First-principles data

- BN (boron nitride) (space group No. 216), temperature: 300: Boltzmann equation in the hybrid HSE06 κl,avg (HSE06, T = 300 K) 971.2 W/m·K, lowest principal lattice thermal conductivity (LTC) at 300 K from an HSE06 phonon BTE calculation 971.23 W/m·K, κph anisotropy ratio (max/min, 300 K, HSE06-BTE) 1.00, HSE06 mean relative line width of the phonon modes at 300 K from the Peierls-Boltzmann equation 0.04 %, proportion of lattice thermal conductivity due to interband phonon tunnelling at 300 K (Boltzmann transport, HSE06) 0.17 %; vs lab value: thermal conductivity = 6 W/(cm K) (cubic, polycrystal)
- Ga2 Mg2 N4 Sr1 (space group No. 83), temperature: 300: Boltzmann equation in the hybrid HSE06 κl,avg (HSE06, T = 300 K) 7.5 W/m·K, lowest principal lattice thermal conductivity (LTC) at 300 K from an HSE06 phonon BTE calculation 4.87 W/m·K, κph anisotropy ratio (max/min, 300 K, HSE06-BTE) 2.64, HSE06 mean relative line width of the phonon modes at 300 K from the Peierls-Boltzmann equation 1.27 %, proportion of lattice thermal conductivity due to interband phonon tunnelling at 300 K (Boltzmann transport, HSE06) 3.92 %
- Ho2TeSe2 (space group Fddd), temperature: 300: Boltzmann equation in the hybrid HSE06 κl,avg (HSE06, T = 300 K) 2.42 W/m·K, lowest principal lattice thermal conductivity (LTC) at 300 K from an HSE06 phonon BTE calculation 2.19 W/m·K, κph anisotropy ratio (max/min, 300 K, HSE06-BTE) 1.17, HSE06 mean relative line width of the phonon modes at 300 K from the Peierls-Boltzmann equation 1.23 %, proportion of lattice thermal conductivity due to interband phonon tunnelling at 300 K (Boltzmann transport, HSE06) 6.30 %